Calculated properties

Compound  Symmetry  Functional  Result
Ga2GeTe4  R-3m, #166  r2SCAN+rVV10  volume of the unit cell (hexagonal axes, Z = 3) 648.5 Å³
BeZrO3  R-3c, #167  r²SCAN  volume of the conventional unit cell (hexagonal axes, Z = 6) 319.5 Å³; volume per atom 10.65 Å³
Ag4SiGeTe6  Cm  SevenNet-l3i5 (machine-learned potential)  cell volume V 762.2 Å³; number of atoms in the cell 24
SiSn  P63mc  r²SCAN  conventional cell volume 108.7 Å³; number of formula units Z 2; volume per atom 27.18 Å³
Cs2Tl3Cl5  C2/m  HSE  conventional cell volume 772.0 Å³; number of atoms in the cell 20
ScIrGa5  P4/mmm, #123  r²SCAN  unit cell volume 118.9 Å³; number of formula units Z 1; volume per atom 16.99 Å³
HfTa  P4/mmm, #123  SCAN  volume of the unit cell 38.80 Å³; number of formula units Z 1
UFe3B2  P6/mmm, #191  GGA-PBE  unit-cell volume 63.72 Å³; number of formula units Z 1
GeMoCSn  Pmm2, #25  GGA-PBEsol  cell volume (4 atoms) 75.17 Å³
CsRbNaP  P63mc, #186  SevenNet-l3i5 (machine-learned potential)  cell volume V (Z = 2) 295.7 Å³; volume per atom 36.96 Å³
ScGaV2O8  P-1, #2  GGA-PBEsol  unit-cell volume 241.4 Å³; number of formula units Z 2
CTe2  Pbcn  r2SCAN+D3(BJ)  unit cell volume (12 atoms) 419.3 Å³
RbAg3Te2  C2/m, #12  MACE-MPA-0 (machine-learned potential)  unit cell volume (12 atoms) 459.3 Å³
Ag5BiTe6  C2/m, #12  r²SCAN  unit cell volume 634.0 Å³; number of formula units Z 2
K5AuO2I2  Pbam, #55  r²SCAN  unit cell volume 558.4 Å³; number of atoms in the cell 20
Sn2Zn2SeTe3  R3m  r2SCAN+rVV10  unit-cell volume (hexagonal axes) 685.0 Å³; number of atoms in the cell 24; volume per atom 28.54 Å³